Q: What does r²SCAN+rVV10 give for RbMgRuBr6 [P312]?
A: The formation energy per atom is -1.16 eV/atom.

Q: What does r2SCAN meta-GGA give for VTlH [No. 11]?
A: The formation energy per atom is -0.14 eV/atom.